When hexagonal CaTa4S8 [P63/mmc] is calculated with r²SCAN, the distance to the convex hull is 0.0 meV/atom, the energy of cohesion is 5.90 eV atom⁻¹, the D(E_F) is 0.28 per eV per atom, the γ_bare is 8.6 mJ/(mol K²), the density is 6.14 g/cm3 and the SOC-corrected formation energy is -1.467 eV atom⁻¹.
When LiVS2 [P-3m1] is calculated with r²SCAN, the distance to the convex hull is 0.0 meV/atom, the energy of cohesion is 4.41 eV atom⁻¹, the D(E_F) is 0.11 per eV per atom, the γ_bare is 1.04 mJ/(mol K²) and the density is 3.21 g/cm3.
When rhombohedral Ti4V2Mo [R-3m] is calculated with r²SCAN, the distance to the convex hull is 28 meV/atom, the energy of cohesion is 4.83 eV atom⁻¹, the D(E_F) is 0.66 per eV per atom, the γ_bare is 10.85 mJ/(mol K²) and the density is 5.77 g/cm3.
When tetragonal La2Pt4Sn3Ge [P-4m2] is calculated with r²SCAN, the distance to the convex hull is 42 meV/atom, the energy of cohesion is 5.39 eV atom⁻¹, the D(E_F) is 0.53 per eV per atom, the γ_bare is 12.5 mJ/(mol K²), the density is 11.21 g/cm3 and the SOC-corrected formation energy is -0.939 eV atom⁻¹.
We ran r²SCAN on Zr3RuGa3 [C2/m] and found that its distance to the convex hull is 73 meV/atom, its energy of cohesion is 5.20 eV atom⁻¹, its D(E_F) is 0.65 per eV per atom, its γ_bare is 10.64 mJ/(mol K²) and its density is 7.52 g/cm3.
When orthorhombic HfFe6Al6 [Immm] is calculated with r²SCAN, the distance to the convex hull is 0.0 meV/atom, the energy of cohesion is 4.63 eV atom⁻¹, the D(E_F) is 0.41 per eV per atom, the γ_bare is 12.7 mJ/(mol K²), the density is 6.35 g/cm3 and the SOC-corrected formation energy is -0.330 eV atom⁻¹.
When YZrZn2 [P4/mmm] is calculated with r²SCAN, the distance to the convex hull is 31 meV/atom, the energy of cohesion is 3.51 eV atom⁻¹, the D(E_F) is 0.66 per eV per atom, the γ_bare is 6.20 mJ/(mol K²) and the density is 6.35 g/cm3.
We ran r²SCAN on hexagonal PuPdGa [P63/mmc] and found that its distance to the convex hull is 35 meV/atom, its energy of cohesion is 4.09 eV atom⁻¹, its D(E_F) is 0.55 per eV per atom, its γ_bare is 3.90 mJ/(mol K²), its density is 11.57 g/cm3 and its SOC-corrected formation energy is -0.695 eV atom⁻¹.
As measured, Cs4(O2)3 (I-43d) has a density of 4.25 g/cm³ (288 to 298 K). When Cs4(O2)3 [P1] is calculated with r²SCAN, the distance to the convex hull is 0.0 meV/atom, the energy of cohesion is 3.01 eV atom⁻¹, the D(E_F) is 0.74 per eV per atom, the γ_bare is 17.4 mJ/(mol K²) and the density is 4.47 g/cm3.
We ran r²SCAN on orthorhombic La5ScAg6 [Immm] and found that its distance to the convex hull is 28 meV/atom, its energy of cohesion is 3.65 eV atom⁻¹, its D(E_F) is 0.83 per eV per atom, its γ_bare is 23.4 mJ/(mol K²) and its density is 7.31 g/cm3.
When orthorhombic Mg2Ni5Si4 [Fmmm] is calculated with r²SCAN, the distance to the convex hull is 91 meV/atom, the energy of cohesion is 4.51 eV atom⁻¹, the D(E_F) is 0.39 per eV per atom, the γ_bare is 10.1 mJ/(mol K²) and the density is 5.05 g/cm3.
When trigonal La3Zn2Ge [P-3m1] is calculated with r²SCAN, the distance to the convex hull is 78 meV/atom, the energy of cohesion is 3.62 eV atom⁻¹, the D(E_F) is 0.96 per eV per atom, the γ_bare is 13.50 mJ/(mol K²) and the density is 6.47 g/cm3.
We ran r²SCAN on Ni13Pt2 [P-1] and found that its distance to the convex hull is 91 meV/atom, its energy of cohesion is 4.75 eV atom⁻¹, its D(E_F) is 0.94 per eV per atom, its γ_bare is 33.3 mJ/(mol K²), its density is 10.9 g/cm3 and its SOC-corrected formation energy is 0.043 eV atom⁻¹.
We ran r2SCAN+rVV10 on monoclinic La5S6 [C2/m] and found that its distance to the convex hull is 62 meV/atom, its energy of cohesion is 6.04 eV atom⁻¹, its D(E_F) is 0.47 per eV per atom, its γ_bare is 12.2 mJ/(mol K²) and its density is 4.89 g/cm3.
We ran r²SCAN on orthorhombic Ce2OSe2 [Ibam] and found that its distance to the convex hull is 10 meV/atom, its energy of cohesion is 5.95 eV atom⁻¹, its D(E_F) is 0.11 per eV per atom, its γ_bare is 1.30 mJ/(mol K²) and its density is 6.37 g/cm3.
When orthorhombic Ba3LaTe4 [Cmmm] is calculated with r2SCAN+rVV10, the distance to the convex hull is 31 meV/atom, the energy of cohesion is 4.63 eV atom⁻¹, the D(E_F) is 0.32 per eV per atom, the γ_bare is 6.00 mJ/(mol K²), the density is 5.49 g/cm3 and the SOC-corrected formation energy is -2.009 eV atom⁻¹.